{"compound": "Li2CoN", "space_group": "P-3m1", "method": "DFT (r2SCAN)", "unit-cell volume [Å³]": 43.20, "number of atoms in the cell": 4}
{"compound": "Rh₂Pd₃Bi₄", "space_group": "P6₃/mmc, No. 194", "method": "r²SCAN+rVV10", "volume of the unit cell (Z = 2) [Å³]": 371.2}